crystal, space group, theory, result
AgAl₂Co, P4/mmm, PET-OMat-S (machine-learned potential), cell volume V (Z = 1) 56.29 Å³
AsBiHg, Pmn2₁, r2SCAN+rVV10, cell volume V 162.2 Å³; number of atoms in the cell 6